Calculations on hole transport in AgIrS$_{2}$ (No. 11) with r2SCAN + SOC (remark: The undoped crystal's own electrons and holes change the coefficient by 10 μV/K or more up to 10¹⁸ per cm³ at 900 K, and the second set's often at heavier doping and lower temperature too. Those values hang on the gap, and on giving electrons and holes the same relaxation time. r2SCAN usually makes a gap too narrow. HSE06 gives these bands a gap of 1.82 eV) yield a (S²σ/τ)_max at T = 300 K of 22 ×10¹⁰ W/(m K² s), a (S²σ/τ)_max at T = 600 K of 44 ×10¹⁰ W/(m K² s) and a (S²σ/τ)_max at T = 900 K of 67 ×10¹⁰ W/(m K² s).
Calculations on electrons in forsterite (Mg2SiO4) (Pnma) with r2SCAN + SOC yield a (S²σ/τ)_max at T = 300 K of 2.7 ×10¹⁰ W/(m K² s), a (S²σ/τ)_max at T = 600 K of 7.6 ×10¹⁰ W/(m K² s) and a (S²σ/τ)_max at T = 900 K of 14 ×10¹⁰ W/(m K² s).